When Cs3GeCl7 (P4/mbm) is calculated with r²SCAN+rVV10 shifted to the HSE06 gap, the photon energy at which the direct absorption coefficient reaches 1 μm⁻¹ is 3.58 eV, the calculated optical absorption onset relative to E_g is 0.08 eV, the photon energy at which the direct absorption coefficient reaches 10 μm⁻¹ is 4.58 eV, the α at 589 nm (direct transitions only) is 0.00 per μm and the ideal solar cell efficiency for a 0.5 μm thick absorber with direct absorption only is 0.8 %.